Formula & Space group & Case & Method & Remark & Total magnetic moment per atom [Bohr magnetons per atom] \\
\hline
Sr3CaIr2O9 & P21/c & - & r²SCAN & - & 0.27 \\
Co$_{3}$Ir$_{3}$Nb$_{2}$ & P-6m2, hexagonal & at the lattice parameters of Mo$_{2}$Ir$_{3}$Co$_{3}$ & PBEsol & - & 0.04 \\
HfTiMn2 & P4/mmm & - & r²SCAN & - & 0.89 \\
WRhPt3Ni & Cmcm & (110) surface, 8.1 Å film & TM & - & 0.13 \\
B$_{2}$Co$_{5}$GeMn$_{2}$ & P4/mbm, tetragonal & - & r²SCAN & - & 1.01 \\
AuBiHfTe$_{4}$ & C2/m, monoclinic & - & r²SCAN+rVV10 & - & 0.00 \\
ceria (CeO2) & Fm-3m & - & r²SCAN & - & 0.00 \\
Br$_{6}$Cs$_{2}$Np & Fm-3m, cubic & - & sX-LDA & - & 0.33 \\
rhombohedral NiF3 & R-3c & - & LDA & - & 0.25 \\
Ag$_{2}$Cl$_{9}$K$_{3}$V & P-3m1, trigonal & - & r²SCAN+U+rVV10 & - & 0.20 \\
Hf$_{2}$Nb & P-3m1, trigonal & - & r²SCAN & - & 0.00 \\
Ba2MnO4 & I4/mmm & (100) surface, 9.8 Å film & r²SCAN & not the ground state & 0.46 \\
Cu$_{12}$O$_{37}$Si$_{12}$ & P1, triclinic & - & r²SCAN+U & - & 0.00 \\
Ba$_{2}$LiN$_{4}$Os & P2$_{1}$/m, monoclinic & - & r²SCAN & - & 0.00 \\
Fe3Ni4Al & I4/mmm & - & r²SCAN & - & 1.38 \\
BaCuO2(O2) & P-1 & - & r²SCAN & - & 0.00 \\